Computed values

Ga2Al3O8 [C2/m]; optPBE-vdW; volume of the unit cell (Z = 2): 262.5 Å³; volume per atom: 10.10 Å³